Y3ScO6 (Cmc21, no. 36)
functional: r2SCAN
formation energy relative to the convex hull: 66 meV per atom
cohesive energy E_c: 7.15 eV per atom
density ρ: 5.02 g/cm3

GdTe2 (P4/nmm), -1% uniaxial strain along [001]
functional: PBEsol
spin polarization P close to the Fermi level: -65.64 %
largest single-site spin moment (m_max): 6.732 μB
ΔE vs. the undeformed cell: 0.898 meV per atom
uniaxial stress σ (positive in tension): -1.020 GPa